First-principles data

Calculations on LiZn₃Ti₂V₂N₈ (P4̄) (double counting: fixed, bands: pbesol, kelvin: 600) with PBEsol+DMFT at 600 K with a fixed double counting, paramagnetic yield a paramagnet's gap by DMFT of 0.0 eV, a mass enhancement by DMFT of 1.20, an electronic heat capacity coefficient γ by DMFT, per formula unit of 15.2 mJ/(mol K²), a paramagnet's largest lasting local moment along one axis by DMFT of 0.25 μB and a largest instantaneous local moment along one axis by DMFT of 1.62 μB.
Calculations on Mn₃Si (Pm3̄n) (double counting: fixed, bands: pbesol, kelvin: 600) with PBEsol+DMFT at 600 K with a fixed double counting, paramagnetic yield a paramagnet's gap by DMFT of 0.0 eV, a lasting local moment by DMFT of 2.01 μB and an instantaneous local moment by DMFT of 2.73 μB. As measured, Mn3Si (Fm-3m) has a band gap of 0 eV (metallic, no gap).
Calculations on Fe₃Pd₄Au (P4/mmm) (double counting: fixed, bands: r2scan, kelvin: 600) with r2SCAN+DMFT at 600 K with a fixed double counting, paramagnetic yield a paramagnet's gap by DMFT of 0.0 eV, a paramagnet's largest lasting local moment along one axis by DMFT of 2.87 μB and a largest instantaneous local moment along one axis by DMFT of 3.01 μB.
With PBEsol+DMFT at 600 K with a fixed double counting, paramagnetic, we obtain for Hf₂VMn₃ (P6₃/mmc) (double counting: fixed, bands: pbesol, kelvin: 600) a paramagnet's gap by DMFT of 0.0 eV, a mass enhancement by DMFT of 1.90, an electronic heat capacity coefficient γ by DMFT, per formula unit of 37.9 mJ/(mol K²), a paramagnet's largest lasting local moment along one axis by DMFT of 0.90 μB and a largest instantaneous local moment along one axis by DMFT of 2.28 μB.
Calculations on Cr2Mn (P-3m1) (double counting: fixed, kelvin: 600) with PBEsol+DMFT at 600 K with a fixed double counting, paramagnetic yield a paramagnet's gap by DMFT of 0.0 eV, a paramagnet's largest lasting local moment along one axis by DMFT of 2.30 μB and a largest instantaneous local moment along one axis by DMFT of 2.94 μB.
With PBEsol+DMFT at 600 K with a fixed double counting, paramagnetic, we obtain for Ta₂NbTe₆ (C2/m) a paramagnet's gap by DMFT of 0.0 eV, a mass enhancement by DMFT of 1.10, an electronic heat capacity coefficient γ by DMFT, per formula unit of 8.4 mJ/(mol K²), a largest instantaneous local moment along one axis by DMFT of 1.74 μB and a paramagnet's largest lasting local moment along one axis by DMFT of 0.10 μB.
Calculations on Ni₁₁Ir (P3̄m1) (double counting: fixed, bands: r2scan, kelvin: 600) with r2SCAN+DMFT at 600 K with a fixed double counting, paramagnetic yield a paramagnet's gap by DMFT of 0.0 eV and a largest instantaneous local moment along one axis by DMFT of 1.03 μB.
Calculations on MnGaAl (P4/nmm) (double counting: fixed, bands: pbesol, kelvin: 600) with PBEsol+DMFT at 600 K with a fixed double counting, paramagnetic yield a paramagnet's gap by DMFT of 0.0 eV, a paramagnet's largest lasting local moment along one axis by DMFT of 2.30 μB and a largest instantaneous local moment along one axis by DMFT of 2.78 μB.
Calculations on FeCo₂ (P4/mmm) with r2SCAN+DMFT at 600 K with a fixed double counting, paramagnetic yield a paramagnet's gap by DMFT of 0.0 eV, a largest instantaneous local moment along one axis by DMFT of 2.60 μB and a paramagnet's largest lasting local moment along one axis by DMFT of 2.29 μB.
With r2SCAN+DMFT at 600 K with a fixed double counting, paramagnetic, we obtain for Co₃Si₅ (P4̄n2) a paramagnet's gap by DMFT of 0.0 eV, a mass enhancement by DMFT of 1.20, an electronic heat capacity coefficient γ by DMFT, per formula unit of 12.8 mJ/(mol K²), a largest instantaneous local moment along one axis by DMFT of 1.30 μB and a paramagnet's largest lasting local moment along one axis by DMFT of 0.11 μB.
Calculations on Cr₂GaC (R3̄m) (double counting: fixed, bands: r2scan, kelvin: 600) with r2SCAN+DMFT at 600 K with a fixed double counting, paramagnetic yield a paramagnet's gap by DMFT of 0.0 eV, a paramagnet's largest lasting local moment along one axis by DMFT of 0.70 μB and a largest instantaneous local moment along one axis by DMFT of 2.10 μB. As measured, Cr2GaC (Cr2AlC type, P63/mmc) has a band gap of 0 eV (a metal, no gap).